Computed values

ordered NiGe0.25Si0.75 (P2_1/m) / r²SCAN / rms displacement at 298 K (Si, a) 0.071 Å / rms displacement at 298 K (Si, b) 0.071 Å / rms displacement at 298 K (Si, c) 0.073 Å
NaCN2H (Pbcm) / r²SCAN / rms displacement at 298 K (Na, a) 0.142 Å / rms displacement at 298 K (Na, b) 0.137 Å / rms displacement at 298 K (Na, c) 0.126 Å / rms displacement at 298 K (C, a) 0.123 Å / rms displacement at 298 K (C, b) 0.110 Å / rms displacement at 298 K (C, c) 0.126 Å
CsKSiSeS2 (C2/m) / r2SCAN+rVV10 / rms displacement at 298 K (S, a) 0.162 Å / rms displacement at 298 K (S, b) 0.140 Å / rms displacement at 298 K (S, c) 0.180 Å
Sr6ScGa(BO3)6 (R-3) / r²SCAN / rms displacement at 298 K (Sr, c) 0.080 Å / rms displacement at 298 K (Sr, perpendicular to c) 0.081 Å / rms displacement at 298 K (Sc, c) 0.065 Å / rms displacement at 298 K (Sc, perpendicular to c) 0.070 Å / rms displacement at 298 K (Ga, c) 0.064 Å / rms displacement at 298 K (Ga, perpendicular to c) 0.068 Å
clinopyroxene CaZnGe2O6 (C2/c) / r²SCAN / rms displacement at 298 K (Ca, a) 0.094 Å / rms displacement at 298 K (Ca, b) 0.081 Å / rms displacement at 298 K (Ca, c) 0.084 Å / rms displacement at 298 K (Zn, a) 0.084 Å / rms displacement at 298 K (Zn, b) 0.085 Å / rms displacement at 298 K (Zn, c) 0.076 Å
Zn3(AsO4)2·8H2O (C2/m) / r2SCAN+rVV10 / rms displacement at 298 K (As, a) 0.074 Å / rms displacement at 298 K (As, b) 0.088 Å / rms displacement at 298 K (As, c) 0.073 Å / rms displacement at 298 K (O, a) 0.110 Å / rms displacement at 298 K (O, b) 0.109 Å / rms displacement at 298 K (O, c) 0.102 Å
SrLaMo2O8 (I-4) / r2SCAN+U / rms displacement at 298 K (O, c) 0.105 Å / rms displacement at 298 K (O, perpendicular to c) 0.104 Å
CsBe2(BO3)F2 (R32) / r²SCAN / rms displacement at 298 K (O, c) 0.161 Å / rms displacement at 298 K (O, perpendicular to c) 0.065 Å / rms displacement at 298 K (F, c) 0.122 Å / rms displacement at 298 K (F, perpendicular to c) 0.159 Å
gamma-MnO2 (C2/m) / r2SCAN+U / rms displacement at 298 K (Mn, a) 0.051 Å / rms displacement at 298 K (Mn, b) 0.048 Å / rms displacement at 298 K (Mn, c) 0.057 Å / rms displacement at 298 K (O, a) 0.068 Å / rms displacement at 298 K (O, b) 0.060 Å / rms displacement at 298 K (O, c) 0.070 Å
CaHf(AsO4)2 (I-4m2) / r²SCAN / rms displacement at 298 K (O, c) 0.075 Å / rms displacement at 298 K (O, perpendicular to c) 0.096 Å
BiScO3 (Pnma) / r²SCAN / rms displacement at 298 K (O, a) 0.091 Å / rms displacement at 298 K (O, b) 0.095 Å / rms displacement at 298 K (O, c) 0.087 Å
SmZrF7 (P21) / r²SCAN / rms displacement at 298 K (F, a) 0.150 Å / rms displacement at 298 K (F, b) 0.155 Å / rms displacement at 298 K (F, c) 0.123 Å
Ba2CaPd3O6 (Fmmm) / r²SCAN / rms displacement at 298 K (Ba, a) 0.169 Å / rms displacement at 298 K (Ba, b) 0.109 Å / rms displacement at 298 K (Ba, c) 0.128 Å / rms displacement at 298 K (Ca, a) 0.085 Å / rms displacement at 298 K (Ca, b) 0.112 Å / rms displacement at 298 K (Ca, c) 0.085 Å
Ba3ZrNb2O9 (P-3m1) / r²SCAN / rms displacement at 298 K (O, c) 0.081 Å / rms displacement at 298 K (O, perpendicular to c) 0.081 Å
KScTeSe (R3m) / r2SCAN+rVV10 / rms displacement at 298 K (K, c) 0.119 Å / rms displacement at 298 K (K, perpendicular to c) 0.133 Å / rms displacement at 298 K (Sc, c) 0.105 Å / rms displacement at 298 K (Sc, perpendicular to c) 0.098 Å / rms displacement at 298 K (Te, c) 0.095 Å / rms displacement at 298 K (Te, perpendicular to c) 0.097 Å
Ba3MnSb2O9 (P-3m1) / r2SCAN+U / rms displacement at 298 K (O, c) 0.091 Å / rms displacement at 298 K (O, perpendicular to c) 0.090 Å
TaAs (I4_1md) / r²SCAN / rms displacement at 298 K (Ta, c) 0.054 Å / rms displacement at 298 K (Ta, perpendicular to c) 0.053 Å / rms displacement at 298 K (As, c) 0.058 Å / rms displacement at 298 K (As, perpendicular to c) 0.056 Å
YCu2Ge2 (I4/mmm) / r²SCAN / rms displacement at 298 K (Y, c) 0.090 Å / rms displacement at 298 K (Y, perpendicular to c) 0.074 Å / rms displacement at 298 K (Cu, c) 0.092 Å / rms displacement at 298 K (Cu, perpendicular to c) 0.099 Å / rms displacement at 298 K (Ge, c) 0.079 Å / rms displacement at 298 K (Ge, perpendicular to c) 0.084 Å
SrGe(BO3)2 (R-3) / r²SCAN / rms displacement at 298 K (O, c) 0.096 Å / rms displacement at 298 K (O, perpendicular to c) 0.074 Å
CuCo2(PO4)2 (P-1) / r2SCAN+U / rms displacement at 298 K (Cu, a) 0.068 Å / rms displacement at 298 K (Cu, b) 0.079 Å / rms displacement at 298 K (Cu, c) 0.096 Å / rms displacement at 298 K (Co, a) 0.089 Å / rms displacement at 298 K (Co, b) 0.084 Å / rms displacement at 298 K (Co, c) 0.077 Å
K2CrOF5 (Cmcm) / r2SCAN+U / rms displacement at 298 K (O, a) 0.233 Å / rms displacement at 298 K (O, b) 0.133 Å / rms displacement at 298 K (O, c) 0.195 Å / rms displacement at 298 K (F, a) 0.174 Å / rms displacement at 298 K (F, b) 0.180 Å / rms displacement at 298 K (F, c) 0.162 Å
Ba3Al2P4 (C2/c) / r2SCAN+rVV10 / rms displacement at 298 K (P, a) 0.102 Å / rms displacement at 298 K (P, b) 0.090 Å / rms displacement at 298 K (P, c) 0.112 Å
chalcopyrite AgGaS2 (I-42d) / r²SCAN / rms displacement at 298 K (Ag, c) 0.176 Å / rms displacement at 298 K (Ag, perpendicular to c) 0.162 Å / rms displacement at 298 K (Ga, c) 0.105 Å / rms displacement at 298 K (Ga, perpendicular to c) 0.104 Å / rms displacement at 298 K (S, c) 0.121 Å / rms displacement at 298 K (S, perpendicular to c) 0.108 Å
Mg6Sn2Ge (Immm) / r²SCAN / rms displacement at 298 K (Ge, a) 0.095 Å / rms displacement at 298 K (Ge, b) 0.094 Å / rms displacement at 298 K (Ge, c) 0.090 Å